DFT results

## tetragonal intermetallic Ti$_{2}$AgIn in P4mm, tetragonal
PET-OMat-S (machine-learned potential) results
unit cell volume (Z = 1): 74.08 Å³